Calculations on InNi6 (space group R-3) with HSE06 (remark: doubtful: the cell isn't fully relaxed) yield a cell volume (hexagonal axes) of 274.9 Å³ and a number of atoms in the cell of 21. With PET-OMAD-S (machine-learned potential), we obtain for Co3NiSi6Ta2 (space group R3m) a conventional cell volume (hexagonal axes) of 492.7 Å³ and a number of atoms in the cell of 36. Calculations on HfMoS2Te2 (space group P-6m2) with rev-vdW-DF2 yield a cell volume (6 atoms) of 139.8 Å³ and a volume per atom of 23.31 Å³. Calculations on CaF6Sr2 (space group P-3m1) with r²SCAN+rVV10 yield a unit cell volume of 135.5 Å³ and a number of atoms in the cell of 9. Calculations on Ge3Ru2 (space group P-4c2) with r2SCAN yield a cell volume of 305.2 Å³ and a number of atoms in the cell of 20. With r²SCAN+rVV10, we obtain for HfN2Zn (space group P3m1) a conventional cell volume (Z = 1) of 47.80 Å³ and a volume per atom of 11.95 Å³. Calculations on AuLa2PtZn4 (space group Amm2) with HSE06 yield a volume of the unit cell (Z = 2) of 330.0 Å³. Calculations on As2KLiMg (space group I-4m2) with r²SCAN+rVV10 yield a unit-cell volume of 221.0 Å³ and a number of atoms in the cell of 10. Calculations on Ge3O6Pb (space group P-3) with HSE06+D3 yield a unit cell volume (20 atoms) of 279.2 Å³. Calculations on LiRbSe2Zn (space group P3m1) with r²SCAN+rVV10 yield a conventional cell volume of 122.6 Å³ and a number of atoms in the cell of 5. Calculations on Ir3Pt3V2 (space group P-6m2) with r2SCAN yield a cell volume V of 113.5 Å³, a number of formula units Z of 1 and a volume per atom of 14.19 Å³. With HSE06, we obtain for rock-salt CaO (space group Fm-3m) a unit cell volume (Z = 4) of 110.5 Å³. Calculations on C7GeSi6Sn2 (space group P3m1) with PET-MAD-S 1.6 (machine-learned potential) yield a cell volume (16 atoms) of 204.9 Å³. With r2SCAN, we obtain for B4Co4LaNa (space group P4/mmm) a unit-cell volume of 129.1 Å³, a number of atoms in the cell of 10 and a volume per atom of 12.91 Å³. Calculations on Ge2Bi2SeTe4 (space group Cm) with r²SCAN+rVV10 yield a volume of the unit cell of 568.4 Å³ and a number of formula units Z of 2. With PBE, we obtain for Mg8S4Se3Te (space group P3m1) a cell volume V of 411.6 Å³ and a number of formula units Z of 1. Calculations on CdCs2Ge3S8 (space group P212121) with r2SCAN yield a unit-cell volume of 1677 Å³ and a number of formula units Z of 4. With r²SCAN+SOC, we obtain for Bi6La2LuY3 (space group C2/m) a cell volume V of 788.4 Å³, a number of formula units Z of 2 and a volume per atom of 32.85 Å³. Calculations on InGa2P3 (space group C2/m) with PBEsol yield a unit-cell volume (Z = 4) of 524.2 Å³. Calculations on As3Cs2Li3SeW (space group P21/c) with r2SCAN yield a cell volume V of 1104 Å³ and a number of atoms in the cell of 40. Calculations on SnSi4C5 (space group P3m1) with LDA yield a unit-cell volume of 110.6 Å³, a number of formula units Z of 1 and a volume per atom of 11.06 Å³. Calculations on As2AuBa2In (space group P-6m2) with HSE06 yield a volume of the unit cell (6 atoms) of 178.5 Å³. Calculations on BaO6Zr3 (space group P4/mmm) with PBEsol yield a unit cell volume of 139.5 Å³ and a number of atoms in the cell of 10. Calculations on Rh4Ir2Pd (space group R-3m) with r2SCAN yield a cell volume (hexagonal axes) of 294.4 Å³ and a number of atoms in the cell of 21. Calculations on Hg8O24Ti7Zr (space group R3) with r²SCANh yield a volume of the unit cell (hexagonal axes) of 1402 Å³ and a number of formula units Z of 3. With PBEsol, we obtain for GeHfO6Sr2 (space group Fm-3m) a unit cell volume (40 atoms) of 490.3 Å³ and a volume per atom of 12.26 Å³. Calculations on LiY4Zn (space group P4/mmm) with PBEsol yield a unit cell volume of 155.1 Å³ and a number of formula units Z of 1. Calculations on CsKO8Br2 (space group R-3m) with PBEsol yield a volume of the unit cell (hexagonal axes) of 669.5 Å³, a number of formula units Z of 3 and a volume per atom of 18.60 Å³. With r²SCAN+D3(BJ), we obtain for ClOYb (space group C2/m) a cell volume (12 atoms) of 215.7 Å³. Calculations on BiInTeZn (space group R3m) with optPBE-vdW yield a volume of the unit cell (hexagonal axes, Z = 3) of 425.8 Å³. Calculations on Ga3Mg3O14SbSi2 (space group P321) with MACE-MPA-0+D3(BJ) (machine-learned potential) yield a unit cell volume (Z = 1) of 256.2 Å³. With PET-OMat-S (machine-learned potential), we obtain for AgCoLa2 (space group P2/m) a unit cell volume (Z = 1) of 99.05 Å³ and a volume per atom of 24.76 Å³.